DFT results

| Compound | Symmetry | Functional | Remark | Result |
|---|---|---|---|---|
| Ir3AlB | R-3m, #166 | PBEsol | - | conventional cell volume (hexagonal axes, 30 atoms) 402.3 Å³ |
| B2 HfIr | Pm-3m | BLYP | - | conventional cell volume (Z = 1) 36.74 Å³ |
| HfSnSi2O8 | Fmm2, #42 | PBEsol | - | conventional cell volume (Z = 4) 1115 Å³ |
| HFeO2 | P-1, #2 | revTPSS | - | conventional cell volume (8 atoms) 72.25 Å³; volume per atom 9.031 Å³ |
| ordered PbS0.5Se0.5 | P4/mmm, #123 | SevenNet-0 (machine-learned potential) | - | conventional cell volume 114.3 Å³; number of atoms in the cell 4 |
| ScHf3C4 | Pm-3m | PBEsol | - | conventional cell volume 97.60 Å³; number of formula units Z 1 |
| CdSb-type ZnSb | - | LAK | - | conventional cell volume 423.7 Å³; number of formula units Z 8; volume per atom 26.48 Å³ |
| Ba2CdTe3 | Pnma | r2SCAN | - | conventional cell volume 919.2 Å³; number of atoms in the cell 24 |
| Pd5ZnAl6 | P2/m, #10 | r2SCAN | - | conventional cell volume 171.1 Å³; number of formula units Z 1 |
| BaFe2Se3 | Pnma, #62 | BEEF-vdW | - | conventional cell volume 625.9 Å³; number of formula units Z 4; volume per atom 26.08 Å³ |
| Mg6GaGe2 | Immm | PBEsol | - | conventional cell volume 391.7 Å³; number of formula units Z 2; volume per atom 21.76 Å³ |
| Cd2GeSe4 | Fmm2, #42 | PBEsol | doubtful: it relaxed to a cell whose proportions differ from the given one's by over 8% | conventional cell volume (28 atoms) 775.8 Å³; volume per atom 27.71 Å³ |